SrVO(PO4) (C2/c) by r2SCAN+U (remark: without LO-TO splitting) -> top optical phonon 1064 cm-1
platinum(IV) sulfate (C2/m) by r2SCAN+rVV10 (remark: without LO-TO splitting) -> top optical phonon 1349 cm-1